Q: What does DFT-r2SCAN give for the (1 0 3) face of BaPtSi3 (I4mm, No. 107)?
A: The surface energy is 0.89 J/m².

Q: What does r2SCAN and r2SCAN+rVV10 give for BaCu2S3SeSn (P1, No. 1)?
A: The highest polar longitudinal frequency is 375 cm-1.

Q: What does a thermal average over PBEsol's bands (fitted to HSE06's) give for Al2BeC2 (R3m, No. 160) (carriers: electrons)?
A: The electrons' conductivity mass on HSE06's bands is 0.281 mₑ.

Task: estimate the r2SCAN+rVV10 shifted to the HSE06 gap result for Al2Cl2SSe (Cm, No. 8).
Answer: refractive index at long wavelengths 1.95, electronic permittivity 3.79, refractive index at 589 nm 1.99, birefringence at long wavelengths 0.067, birefringence at 589 nm 0.079 and Abbe number 29

Q: What does DFT-r2SCAN give for BaCuLaO3 (Cmcm, No. 63)?
A: The energy above hull is 41 meV/atom, the cohesive energy is 5.65 eV/atom and the density is 5.65 g/cm³.

Task: estimate the DFT-r2SCAN result for O8RhSrV2 (P-3m1, No. 164).
Answer: unscreened plasma energy of free electrons 0.99 eV, least unscreened plasma energy over polarisations 0.39 eV, lowest plasmon 0.87 eV, width of clear window above plasmon 0.48 eV, sunlight absorbed by an opaque piece 80 % and daylight through a 10 nm film 84 %

Q: What does DFT-r2SCAN give for Ga3NiY (I-4m2, No. 119)?
A: The states at the Fermi level is 0.46 per eV per atom.

Q: What does DFT-HSE06 give for Mg3PtO2(BO3)2 (C2/m)?
A: The computed band gap is 4.09 eV.

Task: estimate the DFT-r2SCAN result for trigonal strontium digermanide.
Answer: mean Bader charge (Sr) 1.36 e and mean Bader charge (Ge) -0.68 e

Task: estimate the DFT-HSE06 result for a Sb-site vacancy in CdGa4Sb4Se (R3m, No. 160) (site 3a at 0 0 0.95) (remark: further charges may be stable).
Answer: transition level above valence band (+1/0) 0.03 eV, transition level below conduction band (+1/0) 0.77 eV, transition level above valence band (0/-1) 0.31 eV and transition level below conduction band (0/-1) 0.48 eV

Q: What does DFT-r2SCAN give for MnSiSr (P4/nmm, No. 129)?
A: The elastic constant (C11) is 115 GPa, the elastic constant (C12) is 6.8 GPa, the elastic constant (C13) is 31.5 GPa, the elastic constant (C33) is 60.6 GPa, the elastic constant (C44) is 37.7 GPa and the elastic constant (C66) is 44.5 GPa.

Q: What does r2SCAN+rVV10 give for amorphous Al69Ba17Hf14 oxide (remark: a learned potential made the glass)?
A: The Cahill-Pohl minimum thermal conductivity at 300 K is 0.99 W/(m K), the Cahill-Pohl minimum thermal conductivity at high temperature is 1.1 W/(m K), the longitudinal speed of sound is 5.51 km/s and the transverse speed of sound is 2.99 km/s.

Q: What does DFT-PBEsol give for Co4IrSc (F-43m, No. 216)?
A: The formation energy is -0.22 eV per atom.

Q: What does r2SCAN+rVV10 give for AsBi4La8Te3 (R-3m, No. 166)?
A: The states at the Fermi level per eV per atom of its element (Te 5s) is 0.004 and the states at the Fermi level per eV per atom of its element (Te 5p) is 0.059.

Q: What does r2SCAN+D4 give for VS2I2 (P-1)?
A: The largest atomic moment is 1.08 μB, the magnetisation is 0.00 T and the lead of parallel spins over the best other order is -86 meV per magnetic atom.

Q: What does WC give for Hf3MnSc3SeTe (P-6, No. 174) (spins ferromagnetic)?
A: The density of states within about 0.4 eV of the Fermi level is 0.962 states/eV per atom, the spin polarisation near the Fermi level is -0.21 % and the largest spin moment on one atom is 0.730 μB.